crystal  symmetry  method  remark  net magnetisation [μB per formula unit]
Ta3Sb  Pm-3n  r²SCAN+rVV10  -  0.00
cubic AgCoHf₄  F4̄3m  GGA-PBEsol  -  0.00
Sm2CN2O2  P-3m1  r²SCAN  other calculations of this phase find no net moment  10.00
CoAsS  Pca21  r²SCAN  -  0.00
V5Te8  P-3m1  r²SCAN+rVV10  -  9.24
orthorhombic Mn₃Nb₂Pd  Ama2  r²SCAN  -  0.00
stannite Cu2MnSnSe4  I-42m  r²SCAN+rVV10  -  0.00
trigonal Au₂Ga₃Pd  P3̄m1  r²SCAN  -  0.00
trigonal Al₃Au₂  P3̄m1  r²SCAN  -  0.00
rhombohedral BaSe₄SnSr₂  R3̄m  r²SCAN+rVV10  -  0.00
monoclinic NbO₃₂Sc₇V₈  C2  r²SCAN  -  0.00
half-Heusler HfPtSn  -  r²SCAN+rVV10  -  0.00
Ba2GdInTe5  Cmc21  optB86b-vdW  -  7.00
Hf2NbFe  R-3m  r²SCAN  -  0.00
MnFeCo  I4mm  GGA-PBE  doubtful  1.37
GdHg3  P63/mmc  r²SCAN  -  0.00